First-principles data

Ga4Mg4Sr (P42/nmc); DFT-r2SCAN; ε2^inter(0.5 eV) 55; ε2^inter(0.75 eV) 40; ε2^inter(1 eV) 44; ε2^inter(1.25 eV) 42; ε2^inter(1.5 eV) 41; ε2^inter(2 eV) 35